| Formula | Space group | Theory | Result |
|---|---|---|---|
| C9H6Br3N | P-1, no. 2 | r²SCAN+rVV10 | mean atoms-in-molecules (AIM) charge on C 0.13 e; mean atoms-in-molecules (AIM) charge on H 0.08 e; mean atoms-in-molecules (AIM) charge on N -1.34 e; mean atoms-in-molecules (AIM) charge on Br -0.08 e |
| VHfNaSe4 | Cm, no. 8 | r²SCAN+rVV10 | mean atoms-in-molecules (AIM) charge on Na 0.86 e; mean atoms-in-molecules (AIM) charge on Hf 2.10 e; mean atoms-in-molecules (AIM) charge on V 1.42 e; mean atoms-in-molecules (AIM) charge on Se -1.09 e |